We ran r²SCAN on tetragonal Cr2MnAl in P4mm, no. 99 and found that its conventional cell volume is 53.44 Å³, its number of formula units Z is 1 and its volume per atom is 13.36 Å³.